First-principles data

Ca2Fe(BO3)2 [P-1]
functional: r2SCAN+U
cell volume: 116.7 Å³
number of atoms in the cell: 11

CsCu2Sb [Fd-3m]
functional: HSEsol
conventional cell volume (Z = 8): 1367 Å³
volume per atom: 42.72 Å³